Compound; Space group; Functional; Remark; Result
elpasolite Cs2F6NaSc; -; r²SCAN+rVV10; -; net moment 0.00 μB/formula unit
intermetallic AgAl8; I4/mmm, tetragonal; DFT-r2SCAN; -; total spin moment 0.00 μB/formula unit
BaN5PSi2; P2_12_12_1, orthorhombic; r²SCAN+rVV10; -; magnetic moment 0.00 μB per formula unit
Be3I2Te2; P-4m2, tetragonal; r²SCAN+rVV10; -; M_tot per f.u. 0.00 μ_B
barium aluminum uranium oxide (Ba2AlUO6); Fm-3m, cubic; r²SCAN+U; -; magnetic moment 0.00 μB/formula unit
intermetallic Co3AuSn2; P-3m1, trigonal; DFT-r2SCAN; another spin order may be lower; total magnetic moment 3.26 μB per formula unit
scandium chromium germanide (ScCr2Ge2); I4/mmm, tetragonal; optB88-vdW; -; magnetic moment 0.00 μB per formula unit
Cl3I3LuY; C2, monoclinic; r²SCAN+rVV10; -; magnetic moment 0.00 μB/formula unit
europium iridium phosphide (EuIr3P); P4/nmm, tetragonal; DFT-r2SCAN; -; total spin moment 6.13 μB per formula unit
intermetallic Co4Zn; I4/m, tetragonal; DFT-PBEsol; -; magnetic moment 5.93 μB per formula unit
RbAu2Ge2; Cmcm; DFT-PBE; -; magnetic moment 0.00 μB/formula unit
YCu2Al5; Immm; DFT-r2SCAN; -; M_tot per f.u. 0.00 μ_B
Br4O4Sc3V; Fmm2, orthorhombic; vdW-DF2; another spin order may be lower; total spin moment per formula unit 2.00 μB
barium strontium cobalt selenide (Ba2SrCoSe6); Fm-3m, cubic; TM; another spin order may be lower; total spin moment 0.65 μB per formula unit
K2O8P2Zr; P-3m1, trigonal; r²SCAN+rVV10; -; magnetic moment 0.00 μB/formula unit
strontium aluminum oxide (Sr2Al2O5); Ima2, orthorhombic; DFT-HSE06; -; total spin moment 0.00 μB per formula unit
Nb3TeIBr3Cl3; P3m1; r²SCAN+rVV10; -; total spin moment 0.00 μB/formula unit
GaBF4; P213; DFT-r2SCAN; -; net magnetic moment 0.00 μB/formula unit
CuMgNi2O4; C2/m; r²SCAN+U; -; magnetic moment per formula unit 0.00 μB
vanadium tin oxide (VSnO4); Pmc2_1, orthorhombic; DFT-r2SCAN; another spin order may be lower; total spin moment per formula unit 1.00 μB
Zr2IBr2Cl3; Amm2; r²SCAN+rVV10; -; magnetic moment per formula unit 0.00 μB
Co3Zn4; R-3m; WC; -; total magnetic moment 3.77 μB per formula unit
K2NbVCl6; C2/m; r²SCAN+U; -; magnetic moment 0.00 μB/formula unit
barium nickel oxide (Ba2Ni2O5); R-3m, rhombohedral; r²SCAN+U; -; net magnetic moment 0.00 μB/formula unit